Calculated properties

double perovskite Ba2MnWO6 in Fm-3m by r²SCAN (remark: not the ground state) -> unit cell volume 554.1 Å³, number of atoms in the cell 40, volume per atom 13.85 Å³
Au2ZnSiTe4 in I-4 by PBEsol+D3(BJ) -> cell volume 441.2 Å³, number of formula units Z 2
CaMg2Sb2 in P-3m1 by WC -> volume of the unit cell 140.7 Å³, number of atoms in the cell 5, volume per atom 28.14 Å³
LaHfTaO6 in Pna21 by r2SCAN+rVV10 -> cell volume V (Z = 4) 477.7 Å³
ordered SrSn0.5Si0.5O3 in P21 by r2SCAN+rVV10 -> conventional cell volume (20 atoms) 302.8 Å³
Cu2GeS2Te in Imm2 by SG4 -> unit-cell volume 243.2 Å³, number of atoms in the cell 12, volume per atom 20.27 Å³
V4Mo3Mn in P4/mmm by PBEsol -> unit-cell volume 107.7 Å³, number of atoms in the cell 8, volume per atom 13.47 Å³
Hf3Au in Pm-3n by PET-OMat-S (machine-learned potential) -> unit-cell volume 163.6 Å³, number of formula units Z 2
Li2Ag4P6O18·2H2O in P-1 by r²SCAN -> unit cell volume (Z = 1) 431.6 Å³
GaAlSiS4 in I-4 by r²SCAN -> unit cell volume (14 atoms) 343.1 Å³
LaPd2Sb2 in P4/nmm by PET-OMAD-S (machine-learned potential) -> conventional cell volume 222.7 Å³, number of formula units Z 2
SiGe3N4O2 in P1 by PBE -> conventional cell volume 136.9 Å³, number of formula units Z 1, volume per atom 13.69 Å³